Calculated properties

Sc₂PdPt₂Zn (Ibam, orthorhombic) by r2SCAN → lightness (L*) 81, a* (CIELAB colour) 0.00, b* value 5, CIELAB chroma C* 5
Ti₃Nb₄Mo₂ (C2/m, monoclinic) by r2SCAN → lightness (L*) 82, a* (CIELAB colour) 0.00, b* value 4, CIELAB chroma C* 4
Y₃Ru₂Sn (P4/mmm, tetragonal) by r2SCAN → lightness (L*) 75, a* (CIELAB colour) 4, b* value 1, CIELAB chroma C* 4
TiMnCu₄Al₂ (P4/mmm, tetragonal) by r2SCAN → lightness (L*) 74, a* (CIELAB colour) 2, b* value -2, CIELAB chroma C* 3
Mg2AgAl (Cmcm) by r2SCAN → lightness (L*) 91, a* (CIELAB colour) 0.00, b* value -1, CIELAB chroma C* 1
Ta₄Mo (I4/mmm, tetragonal) by r2SCAN → lightness (L*) 75, a* (CIELAB colour) 0.00, b* value 0.00, CIELAB chroma C* 0.00
Mg₄NiRh (I422, tetragonal) by r2SCAN → lightness (L*) 78, a* (CIELAB colour) 0.00, b* value 3, CIELAB chroma C* 3
WFe₂Pt (P4/mmm, tetragonal) by r2SCAN → lightness (L*) 81, a* (CIELAB colour) 2, b* value 1, CIELAB chroma C* 2
Ca₃IrAl₃Ge₂ (P6̄2m, hexagonal) by r2SCAN → lightness (L*) 75, a* (CIELAB colour) -4, b* value 2, CIELAB chroma C* 4
LaNi₂ (P6/mmm, hexagonal) by r2SCAN → lightness (L*) 81, a* (CIELAB colour) -2, b* value 1, CIELAB chroma C* 2
BaPdPtAl (R3m) by r2SCAN → lightness (L*) 77, a* (CIELAB colour) 1, b* value 9, CIELAB chroma C* 9
NiGe2 (C2/m) by r2SCAN → lightness (L*) 81, a* (CIELAB colour) 2, b* value 3, CIELAB chroma C* 4
Zr₂Co₂Ag (P4/mbm, tetragonal) by r2SCAN → lightness (L*) 79, a* (CIELAB colour) 1, b* value 0.00, CIELAB chroma C* 1
LaAu₄Sn₆ (I4̄2m, tetragonal) by r2SCAN → lightness (L*) 84, a* (CIELAB colour) 0.00, b* value 0.00, CIELAB chroma C* 0.00
Hf₂Pd₃Au (P4mm, tetragonal) by r2SCAN → lightness (L*) 66, a* (CIELAB colour) 0.00, b* value -8, CIELAB chroma C* 8
Mg4Rh2Cu (R-3m) by r2SCAN → lightness (L*) 84, a* (CIELAB colour) -1, b* value 5, CIELAB chroma C* 6
TiCuGaAl (Pmmm, orthorhombic) by r2SCAN → lightness (L*) 74, a* (CIELAB colour) -2, b* value 1, CIELAB chroma C* 2
Mg₂AuAl (P6₃/mmc, hexagonal) by r2SCAN → lightness (L*) 82, a* (CIELAB colour) -1, b* value 0.00, CIELAB chroma C* 1
BaSr₂LaPd (P4/mmm, tetragonal) by r2SCAN → lightness (L*) 79, a* (CIELAB colour) -1, b* value 4, CIELAB chroma C* 5
Sc₃Zr₂Bi₃ (P6₃/mcm, hexagonal) by r2SCAN → lightness (L*) 71, a* (CIELAB colour) 0.00, b* value 3, CIELAB chroma C* 3
La₃Ru₃Ga (Cmcm, orthorhombic) by r2SCAN → lightness (L*) 80, a* (CIELAB colour) -1, b* value 1, CIELAB chroma C* 1
La₃Pt₂Zn₄ (C2/m, monoclinic) by r2SCAN → lightness (L*) 82, a* (CIELAB colour) 3, b* value 18, CIELAB chroma C* 18
Ca2CuAg (P21/m) by r2SCAN → lightness (L*) 87, a* (CIELAB colour) -4, b* value 7, CIELAB chroma C* 9
Ca₃Pt₂Ge₃ (Cmcm, orthorhombic) by r2SCAN → lightness (L*) 72, a* (CIELAB colour) -1, b* value -1, CIELAB chroma C* 2